Q: What does DFT-PBEsol give for Sn₂AlLiO₆ [R3]?
A: The compression modulus is 142 GPa.

Task: estimate the r²SCAN and HSE06 result for NbBa₂F₈ [Cm].
Answer: vibrational frequency with the highest IR intensity 495 cm-1, integrated intensity of the strongest infrared absorption band 704 km/mol, total intensity of the IR-active modes 3268 km/mol and highest polar LO phonon frequency 609 cm-1

Q: What does r²SCAN shifted to the HSE06 gap give for ThTe₂O₆ [P2₁/c]?
A: The RI (λ = 589 nm, ⊥ ab plane) is 2.00, the index of refraction along b at a wavelength of 589 nm is 2.07 and the RI at 589 nm (along a) is 2.09.

Q: What does MACE-MPA-0 (machine-learned potential) give for Lu3AlO [Pm-3m]?
A: The highest Γ-point phonon frequency of the simulation cell is 290.3 cm-1.

Task: estimate the r²SCAN+rVV10 result for cubic YZn(110) on orthorhombic SrCaSn(100), coincidence cell 3 (remark: this method failed a lab check: work of separation).
Answer: work of separation 1.28 J/m²

Q: What does r²SCAN+rVV10 give for NH4Te2 [I-42m]?
A: The hyperbolic bandwidth is 3.62 eV and the average imaginary part of the interband relative permittivity (800–2500 nm) is 4.5.

Q: What does DFT (r2SCAN) give for Mo₆NiSe₈ [P1]?
A: The Ni 3d PDOS at EF (states/eV/Ni atom) is 0.41, the Mo 4d PDOS at EF (states/eV/Mo atom) is 0.23 and the Se 4p PDOS at EF (states/eV/Se atom) is 0.11.

Task: estimate the r²SCAN with spin–orbit coupling result for holes in Zn2GaPN4 [I-4].
Answer: maximum S²σ/τ at room temperature 18 ×10¹⁰ W/(m K² s), maximum S²σ/τ at 600 K 54 ×10¹⁰ W/(m K² s) and maximum S²σ/τ at 900 K 76 ×10¹⁰ W/(m K² s)

Task: estimate the DD-r²SCANH with spin-orbit coupling result for VSr₂O₄Cl [Pbcm].
Answer: calculated bandgap energy 6.95 eV

Task: estimate the the Bethe-Salpeter equation (on r²SCAN's bands) result for LiNbO3-type SnMgO₃.
Answer: S1 exciton binding energy (BSE) 0.327 eV, oscillator strength of the first bright exciton along its strongest polarization direction 0.8 per nm³, total oscillator strength of the lowest bright exciton 0.51 per nm³, splitting between the lowest singlet and the first non-dark singlet 0.000 meV and energy of the first bright exciton relative to the lowest singlet exciton 0.000 meV

Task: estimate the DFT (r2SCAN) result for In₂Pd₈S [Immm].
Answer: number of electrons in occupied 4d states per Pd atom 9.3, normalized first moment of the occupied Pd 4d projected density of states about EF -2.73 eV, number of electrons in occupied 5s states per In atom 1.1, normalized first moment of the occupied In 5s projected density of states about EF -6.24 eV, number of electrons in occupied 5p states per In atom 2.0 and normalized first moment of the occupied In 5p projected density of states about EF -3.59 eV

Q: What does DFT (r2SCAN) give for CuNi2S3 [Fdd2]?
A: The Bader volume averaged over Cu sites is 12.7 Å³, the Bader volume averaged over Ni sites is 12.0 Å³ and the Bader volume averaged over S sites is 21.0 Å³.

Q: What does hybrid DFT (HSE06) give for Mo₄Nb₃Ta [Pmmm] (+1.6% uniaxial strain along [010])?
A: The min. optical phonon freq. at Γ (imag. as negative) is 96.63 cm-1.

Q: What does hybrid DFT (HSE06) give for Y3SeO7 [C2221]?
A: The calculated bandgap energy is 0.00 eV.

Q: What does hybrid DFT (HSE06) give for TaLi₅O₅ [C2/m]?
A: The calculated minimum direct band gap is 5.51 eV.

Task: estimate the HSEsol result for Ag substituting for Rh in RhCu2 [P-3m1] (1 in 9).
Answer: electronic density of states near the Fermi level (within about 0.4 eV) 0.390 states/eV per atom

Q: What does r²SCAN+rVV10 give for Er2H2IBr3 [P3m1]?
A: The E(VB) − E(VB−1) is 0.00 eV.

Q: What does DFT (r2SCAN) give for MgPd2Zn2Ga2 [R-3m]?
A: The magnitude of CQ(Pd) is 44.9 MHz, the frequency of the uppermost Pd NQR line is 13.5 MHz, the EFG tensor eigenvalue Vzz for Zn is -2.41 ×10²¹ V/m², the EFG asymmetry parameter η at the Zn site is 0.00, the magnitude of CQ(Zn) is 7.10 MHz and the frequency of the uppermost Zn NQR line is 2.13 MHz.

Task: estimate the DFT (r2SCAN) result for Tl₃AsO₄ [P6₃].
Answer: ΔE_hull 0.0 meV/atom, cohesive energy of the solid 3.75 eV atom⁻¹, crystallographic density Dx 7.26 g/cm^3 and formation energy with SOC -1.129 eV atom⁻¹

Q: What does DFT (r2SCAN) give for Zr₂GeC MAX phase?
A: The absorptive part of the interband relative permittivity at 0.5 eV is 35, the absorptive part of the interband relative permittivity at 0.75 eV is 22, the absorptive part of the interband relative permittivity at 1 eV is 19, the absorptive part of the interband relative permittivity at 1.25 eV is 18, the absorptive part of the interband relative permittivity at 1.5 eV is 19 and the absorptive part of the interband relative permittivity at 2 eV is 20.

Task: estimate the r²SCAN+rVV10 result for I41/amd Sn(110) on Pnma BaCu2Se2(001).
Answer: shortest distance across the interface 2.58 angstrom and potential step due to the interface dipole -0.71 eV

Task: estimate the DFT-PBEsol result for AuCsTe(001) [Pmma] (21.8 Å film).
Answer: surface energy 0.09 J/m²

Q: What does r²SCAN+rVV10 shifted to the HSE06 gap give for C16H6N4O4 [P21]?
A: The calculated absorption onset relative to the band gap is 0.15 eV, the threshold energy for direct absorption of 10 per micrometer is 2.25 eV and the photovoltaic efficiency limit of a 0.5 μm film from direct optical transitions is 14.3 %.

Task: estimate the DFT (r2SCAN) result for ZrSrBaS₄ [P2₁/m].
Answer: min. optical phonon freq. at Γ (imag. as negative) -61.30 cm-1, mean high-frequency relative permittivity 4.509 and mean long-wavelength refractive index 2.123